Simulation summary

Q: What does SevenNet-0 (machine-learned potential) give for wolframite-type ScTaO4 (space group #13) (+0.75% (010) biaxial strain) (remark: without LO-TO splitting)?
A: The top zone-centre optical mode is 779 cm-1.

Q: What does MACE-MPA-0 (machine-learned potential) give for Zn3WN4 (space group I-42m) (remark: without LO-TO splitting)?
A: The top zone-centre optical mode is 830 cm-1.